Calculated properties

| formula | symmetry | method | result |
|---|---|---|---|
| K2NiTeO6 | P-3m1 | r2SCAN+U | cell volume V (10 atoms) 151.9 Å³ |
| Nb2VAu2 | I4/mmm | r2SCAN+SOC | cell volume V 167.3 Å³; number of atoms in the cell 10 |
| Fe8Ag | I4/mmm | EAM (force field) | cell volume V 221.8 Å³; number of atoms in the cell 18; volume per atom 12.32 Å³ |
| Ni2MnIn | Fm-3m | DFT-r2SCAN | cell volume V (16 atoms) 218.9 Å³ |
| rock-salt GaAs | - | GFN1-xTB (tight binding) | cell volume V 157.4 Å³; number of formula units Z 4 |
| Pd6Pt2GeSi7 | Pm | DFT-PBEsol | cell volume V 236.6 Å³; number of formula units Z 1 |
| Ba3Sc2Ir2O12 | Pn-3m | DFT-r2SCAN | cell volume V (38 atoms) 526.3 Å³ |
| FeCu4Se4 | I-42m | MACE-MPA-0 (machine-learned potential) | cell volume V (Z = 2) 356.5 Å³; volume per atom 19.81 Å³ |
| Ru2IrO7 | P2_1/c | r2SCAN+rVV10 | cell volume V 436.8 Å³; number of formula units Z 4 |
| Li2ZnSi | F-43m | SCAN | cell volume V 215.1 Å³; number of atoms in the cell 16 |
| Al | I4_1/amd | PW91 | cell volume V 77.23 Å³; number of atoms in the cell 4 |
| ZrVN2 | P-6m2 | MACE-MPA-0 (machine-learned potential) | cell volume V (Z = 1) 41.45 Å³ |